First-principles data

tetragonal ordered MgHf0.5Zr0.5 (space group #99) / DFT-r2SCAN / electrons per atom (filled shells, Hf 5d): 3.2 / band centre from the Fermi level (filled shells, Hf 5d): -1.56 eV / electrons per atom (filled shells, Zr 4d): 3.3 / band centre from the Fermi level (filled shells, Zr 4d): -1.53 eV
tetragonal BiNi2O10Sr5 (space group #139) / r2SCAN+U / electrons per atom (filled shells, O 2p): 5.1 / band centre from the Fermi level (filled shells, O 2p): -2.16 eV
monoclinic Br6MoRb3 (space group #14) / r2SCAN+U+rVV10 / electrons per atom (filled shells, Rb 4p): 6.0 / band centre from the valence band top (filled shells, Rb 4p): -9.35 eV / electrons per atom (filled shells, Mo 4d): 4.6 / band centre from the valence band top (filled shells, Mo 4d): -2.25 eV / electrons per atom (filled shells, Br 4p): 5.6 / band centre from the valence band top (filled shells, Br 4p): -1.36 eV
hexagonal Sc3Si3Zr2 (space group #193) / DFT-r2SCAN / electrons per atom (filled shells, Sc 3d): 1.8 / band centre from the Fermi level (filled shells, Sc 3d): -1.32 eV / electrons per atom (filled shells, Zr 4d): 3.2 / band centre from the Fermi level (filled shells, Zr 4d): -1.98 eV / electrons per atom (filled shells, Si 3p): 3.2 / band centre from the Fermi level (filled shells, Si 3p): -2.44 eV
Ni15SnSb4 (space group P4/mmm) / DFT-r2SCAN / electrons per atom (filled shells, Ni 3d): 8.9 / band centre from the Fermi level (filled shells, Ni 3d): -2.05 eV / electrons per atom (filled shells, Sn 5s): 1.5 / band centre from the Fermi level (filled shells, Sn 5s): -8.82 eV / electrons per atom (filled shells, Sn 5p): 3.0 / band centre from the Fermi level (filled shells, Sn 5p): -4.74 eV
orthorhombic B4ErRe (space group #55) / DFT-r2SCAN / electrons per atom (filled shells, Er 5d): 2.1 / band centre from the Fermi level (filled shells, Er 5d): -4.46 eV / electrons per atom (filled shells, Re 5d): 5.7 / band centre from the Fermi level (filled shells, Re 5d): -3.76 eV / electrons per atom (filled shells, B 2p): 2.5 / band centre from the Fermi level (filled shells, B 2p): -5.17 eV
tetragonal CoMg3Pt12 (space group #123) / DFT-r2SCAN / electrons per atom (filled shells, Co 3d): 7.5 / band centre from the Fermi level (filled shells, Co 3d): -2.95 eV / electrons per atom (filled shells, Pt 5d): 9.0 / band centre from the Fermi level (filled shells, Pt 5d): -3.42 eV
monoclinic NaH2AsO4·H2O (space group #11) / r2SCAN+rVV10 / electrons per atom (filled shells, O 2p): 5.0 / band centre from the valence band top (filled shells, O 2p): -2.30 eV
Sr3Ni6Sb4As2 (space group Immm) / DFT-r2SCAN / electrons per atom (filled shells, As 4s): 1.7 / band centre from the Fermi level (filled shells, As 4s): -11.92 eV / electrons per atom (filled shells, As 4p): 4.0 / band centre from the Fermi level (filled shells, As 4p): -4.18 eV
trigonal FeMn (space group #164) / DFT-r2SCAN / electrons per atom (filled shells, Mn 3d): 5.7 / band centre from the Fermi level (filled shells, Mn 3d): -2.81 eV / electrons per atom (filled shells, Fe 3d): 6.7 / band centre from the Fermi level (filled shells, Fe 3d): -2.96 eV
monoclinic Ag2La2Y (space group #11) / DFT-r2SCAN / electrons per atom (filled shells, Ag 4d): 9.7 / band centre from the Fermi level (filled shells, Ag 4d): -5.18 eV
rhombohedral HfN4YZr2 (space group #160) / DFT-r2SCAN / electrons per atom (filled shells, N 2p): 4.1 / band centre from the Fermi level (filled shells, N 2p): -5.03 eV